Simulation summary

| Formula | Symmetry | Case | Functional | Remark | Result |
|---|---|---|---|---|---|
| YRh$_{2}$Ir$_{3}$ | P6/mmm | - | r2SCAN | - | mean Bader charge (Y) 1.89 e; mean Bader charge (Rh) -0.28 e; mean Bader charge (Ir) -0.44 e |
| Sr$_{2}$LiAgIn$_{4}$Sn$_{2}$ | Amm2 | (1,1) superlattice | r2SCAN+SOC | - | density of states within about 0.4 eV of the Fermi level 0.217 states/eV per atom |
| LiHgI$_{3}$ (021) | Cmc2$_{1}$ | - | r2SCAN+rVV10 | - | surface energy 0.2 J/m2 |
| AlPuF$_{6}$ | Fm-3m | - | r2SCAN | - | nearest neighbours (Al–F) 1.81 Å; nearest neighbours (Pu–F) 2.29 Å |
| La6Rh4Pd | I-42m | - | r2SCAN | - | interband ε2 (3 eV) 17; interband ε2 (5 eV) 7.7 |
| C13H11NS2 | P-1 | - | r2SCAN+rVV10 | - | electrons per atom (filled shells, S 3p) 3.9; band centre from the valence band top (filled shells, S 3p) -2.81 eV |
| Na-ordered γ-NaCo2O4 | - | - | r2SCAN+U | - | mean electron effective mass 2.50 m_e |
| Sr$_{6}$GaN$_{5}$ | P6$_{3}$/mcm | - | r2SCAN | - | mean phonon frequency (Sr) 131 cm-1; mean phonon frequency (Ga) 218 cm-1; mean phonon frequency (N) 354 cm-1 |
| Sc$_{5}$C$_{2}$ | P6$_{3}$/mmc | - | r2SCAN | - | density 3.15 g/cm³; energy above competing phases 8 meV/atom; cohesive energy 5.54 eV/atom; states at Fermi level 0.50 per eV per atom |
| Ag$_{2}$Mn$_{3}$(P$_{2}$O$_{7}$)$_{2}$ | P-1 | - | r2SCAN+U | without LO-TO splitting | highest zone-center phonon frequency 1183 cm-1 |
| YPtCrO$_{6}$ | P-31c | - | r2SCAN | - | field gradient Vzz (Y) -3.18 ×10²¹ V/m²; field gradient's asymmetry (Y) 0.66; field gradient Vzz (Cr) 4.07 ×10²¹ V/m²; field gradient's asymmetry (Cr) 0.47; quadrupole coupling size (Cr) 14.8 MHz; highest NQR line (Cr) 7.65 MHz |
| Ca5Al2 | R-3m | - | r2SCAN | - | permittivity at 633 nm (ε1) -4.9; permittivity at 633 nm (ε2) 13 |
| face-centered cubic palladium (100) | - | Pd termination above Pd | r2SCAN | - | tensile surface stress averaged over directions 2.1 N/m |
| SrAu$_{2}$Te$_{2}$ | P-3m1 | T = 300 K | r2SCAN+rVV10 | metallic, and in good metals electrons carry most of the heat; the lattice part leaves out scattering by electrons, so may be too high | lattice thermal conductivity 0.68 W/(m K); isotopically pure lattice thermal conductivity 0.68 W/(m K); lattice thermal conductivity in 100 nm grains 0.56 W/(m K); lattice thermal diffusivity 0.49 mm²/s; isochoric heat capacity 1.38 MJ/(m³ K); heat capacity weighted anharmonic linewidth percent of frequency 6.2 |
| Ba$_{2}$CaIn$_{2}$As$_{4}$ | C2/m | T = 600 K | r2SCAN+rVV10 | - | lattice thermal conductivity within one 100 nm grain (a) 0.57 W/(m K); lattice thermal conductivity within one 100 nm grain (b) 0.93 W/(m K); lattice thermal conductivity within one 100 nm grain (c) 0.55 W/(m K) |
| a-Si$_{16}$As$_{22}$Se$_{62}$ (at.%) | - | - | r2SCAN with HSE06's shift | a learned potential made the glass; this method failed a lab check: Tauc gap, between like materials | calculated Tauc gap 1.983 eV |
| Zr2CuP | Amm2 | - | r2SCAN | - | colour CIELAB (L*) 74; colour CIELAB (a*) 0.00; colour CIELAB (b*) 0.00; colour CIELAB (C*) 0.00 |
| YSc$_{5}$S$_{6}$ | C2/m | - | r2SCAN | - | field gradient Vzz (Y) -0.26 ×10²¹ V/m²; field gradient's asymmetry (Y) 0.29 |
| rhenium ditelluride | P-1 | - | rVV10 | - | hole mass (harmonic mean over directions) 0.602 m_e |
| Sr$_{3}$PdZn | P2$_{1}$/m | - | r2SCAN | - | resistivity times mean free path along worst axis 27.4 ×10⁻¹⁶ Ω m² |
| Rb$_{2}$KVF$_{6}$ | C2/m | - | HSE06 | - | calculated least direct gap 3.72 eV |
| AgRhSe$_{2}$ | R-3m | - | r2SCAN | - | formation energy -0.4 eV/atom |
| Ti$_{3}$Pd$_{2}$PtIn$_{3}$ | P-62m | +3.6% [0001] uniaxial strain | PBEsol+DMFT | - | largest lasting moment of a d shell in the paramagnet 0.435 μB; largest instantaneous moment of a d shell 1.677 μB; mass enhancement of the quasiparticles 1.450 |
| Ir$_{9}$In$_{5}$B$_{4}$ | P-62m | - | r2SCAN | - | elastic constant (C11) 342 GPa; elastic constant (C12) 153 GPa; elastic constant (C13) 109 GPa; elastic constant (C33) 343 GPa; elastic constant (C44) 65.8 GPa |